Co4Ge4V3Zr in Pm, #6 / PBEsol / unit cell volume: 157.1 Å³ / number of atoms in the cell: 12 / volume per atom: 13.09 Å³
AsCd2Cl in R-3m, #166 / PBE / unit cell volume (hexagonal axes): 295.5 Å³ / number of formula units Z: 3
GeLa2Zn in Fm-3m, #225 / SevenNet-l3i5 (machine-learned potential) / unit cell volume: 420.9 Å³ / number of atoms in the cell: 16
CdF6MgRb2 in Fm-3m, #225 / vdW-DF-cx / unit cell volume (40 atoms): 621.8 Å³
Ag3Zn8GaAl4Te16 in P-4m2 / HSEsol / unit cell volume (32 atoms): 945.6 Å³
AlKTe2 in P42/m, #84 / r2SCAN / unit cell volume: 388.0 Å³ / number of atoms in the cell: 8 / volume per atom: 48.50 Å³
BiCa2NbO6 in P21/c, #14 / r2SCAN / unit cell volume (Z = 2): 271.6 Å³ / volume per atom: 13.58 Å³
BaLaIn4 in P6/mmm / HSE06 (remark: doubtful: it relaxed to a cell whose proportions differ from the given one's by over 8%) / unit cell volume (Z = 1): 193.9 Å³
PbSe in P63/mmc, #194 / r²SCAN+rVV10 / unit cell volume: 116.0 Å³ / number of atoms in the cell: 4
CScTa in Pmmn, #59 / r2SCAN / unit cell volume (6 atoms): 92.58 Å³
Pd6Rh4Si5Zn in Pm, #6 / r2SCAN / unit cell volume: 223.0 Å³ / number of atoms in the cell: 16 / volume per atom: 13.94 Å³
Cl2Cr in Cc, #9 / r2SCAN / unit cell volume: 279.2 Å³ / number of formula units Z: 4
Fe3Pd8 in C2/m, #12 / r2SCAN / unit cell volume (Z = 2): 315.5 Å³
CuGa2Pd3 in P4/mmm, #123 / PBEsol / unit cell volume: 82.86 Å³ / number of formula units Z: 1
CLa4S3 in P2/c, #13 / r²SCAN+rVV10 / unit cell volume: 390.2 Å³ / number of atoms in the cell: 16 / volume per atom: 24.39 Å³
sinoite (N2OSi2) / PET-MAD-S 1.6+D3(BJ) (machine-learned potential) / unit cell volume (20 atoms): 235.3 Å³